Within r2SCAN+rVV10, C₁₉H₂₁NO₃ (P1, No. 1) is found to have a distance to the next valence band of 0.35 eV. silver(I) metaphosphate (P2₁/c, No. 14) was studied in r²SCAN, where its distance to the next valence band equals 0.00 eV.